formula; symmetry; method; unit cell volume (Z = 3) [Å³]; volume per atom [Å³]
YScN2; P3m1; MACE-MPA-0 (machine-learned potential); 158.0; 13.16